Computed values

According to HSE06, PtBa3O6 (space group C2/m) has a computed least direct gap of 0.49 eV.
At the r²SCAN level, ScTaO4 (space group P21/c) shows a volume of 12 Å³/atom.
At the r2SCAN shifted to the HSE06 gap level, GaInN2 (space group Pmc21) shows a refractive index at 589 nm (along a) of 2.55, a refractive index at 589 nm (along b) of 2.64 and a refractive index at 589 nm (along c) of 2.66.
According to r²SCAN, Sn8In6S19 (space group P1) has an electrons per atom (filled shells, In 5s) of 0.9, a band centre from the valence band top (filled shells, In 5s) of -6.61 eV, an electrons per atom (filled shells, In 5p) of 1.5, an electrons per atom (filled shells, Sn 5s) of 1.7, a band centre from the valence band top (filled shells, Sn 5s) of -5.94 eV and an electrons per atom (filled shells, Sn 5p) of 1.7.
According to r²SCAN, Cd(SO2)2(AsF6)2 (space group Fdd2) has an electrons per atom (filled shells, S 3p) of 2.1, a band centre from the valence band top (filled shells, S 3p) of -4.43 eV, an electrons per atom (filled shells, O 2p) of 4.7, a band centre from the valence band top (filled shells, O 2p) of -2.84 eV, an electrons per atom (filled shells, F 2p) of 5.6 and a band centre from the valence band top (filled shells, F 2p) of -2.66 eV.
According to r²SCAN, an Au2EuSi2(103) slab (space group I4/mmm) (outermost layer Au, subsurface Si) has an outer atoms move out from slab middle (Au) of -0.29 Å.
According to r2SCAN+rVV10, As2TeI (space group R-3m) has a volume of 30 Å³/atom.
According to HSE06, CaNp2Cl8 (space group C2/m) has a computed band gap of 3.5 eV.
According to r²SCAN, PdPt2Sb (space group P4/mmm) has a reflectance (450 nm) of 59 %, a reflectance (550 nm) of 63 %, a reflectance (633 nm) of 58 % and a reflectance (650 nm) of 56 %.
According to r²SCAN, InZn3Ba2 (space group Fmmm) has an interband ε2 (3 eV) of 8.0 and an interband ε2 (5 eV) of 4.6.
According to r²SCAN, RhCoTe6 (space group R-3) has a states at Fermi level with spin-orbit coupling of 0.35 per eV per atom.
At the r²SCAN level, Cu2AmO10P2 (space group C2/m) shows a sizes of spin moments (with spin-orbit coupling, Cu) of 0.69 μB and a sizes of spin moments (with spin-orbit coupling, Am) of 2.46 μB.